{"compound": "K2Li2TiSe4", "space_group": "Ibam", "method": "r²SCAN", "total magnetic moment per atom [μB per atom]": 0.00}
{"compound": "CdIBr", "space_group": "Pmmn", "method": "r2SCAN+rVV10", "total magnetic moment per atom [μB per atom]": 0.00}
{"compound": "NaTe₂O₆", "space_group": "P1, no. 1", "method": "r²SCAN", "total magnetic moment per atom [μB per atom]": 0.00}
{"compound": "Fe₂SrO₄", "space_group": "C2/m, no. 12", "method": "r²SCAN", "total magnetic moment per atom [μB per atom]": 0.00}
{"compound": "Ca3GeN", "space_group": "Pm-3m", "method": "r²SCAN", "remark": "the magnetic order is undecided", "total magnetic moment per atom [μB per atom]": 0.11}
{"compound": "thortveitite-type In₂Si₂O₇", "method": "HSE06", "total magnetic moment per atom [μB per atom]": 0.00}
{"compound": "Ac2NiPdO6", "space_group": "R-3", "method": "PBE+U", "total magnetic moment per atom [μB per atom]": 0.00}
{"compound": "ZrZnLi₂O₄", "space_group": "Imm2, no. 44", "method": "r²SCAN", "total magnetic moment per atom [μB per atom]": 0.00}
{"compound": "Ni₂CeSi₂", "space_group": "I4/mmm, no. 139", "method": "r²SCAN", "total magnetic moment per atom [μB per atom]": 0.10}
{"compound": "NiFe₃Ta₂", "space_group": "P6₃/mmc, no. 194", "method": "r²SCAN", "total magnetic moment per atom [μB per atom]": 0.00}
{"compound": "tetragonal GeAs", "method": "r2SCAN+rVV10", "total magnetic moment per atom [μB per atom]": 0.00}
{"compound": "Tc₂Tm₂O₇", "space_group": "Fd3̄m, no. 227", "method": "r²SCAN", "remark": "4f moments left out", "total magnetic moment per atom [μB per atom]": 0.00}
{"compound": "TaLiF₆", "space_group": "P4₂/m, no. 84", "method": "r²SCAN", "total magnetic moment per atom [μB per atom]": 0.00}
{"compound": "KBrF6", "space_group": "R-3m", "method": "r²SCAN", "total magnetic moment per atom [μB per atom]": 0.00}
{"compound": "Au₂ZnO₄", "space_group": "C2/c, no. 15", "method": "r²SCAN", "total magnetic moment per atom [μB per atom]": 0.00}
{"compound": "Rb2FeO(PO4)", "space_group": "Cc", "method": "r2SCAN+U", "total magnetic moment per atom [μB per atom]": 0.00}